First-principles data

[DFT (PBE)] NiAs-type CrAs in P63/mmc (remark: other calculations of this phase find no net moment): total spin moment = 2.29 μB per formula unit
[PBE+U] monoclinic GdIr4As6 in No. 15 (remark: another spin order may be lower): total spin moment = 7.06 μB/formula unit
[r²SCAN+rVV10] cubic Rb2TcCl6 in No. 225: magnetic moment per formula unit = 0.00 μB
[DFT (r2SCAN)] rhombohedral KSc2PaS4 in No. 166: total magnetic moment per formula unit = 0.00 μB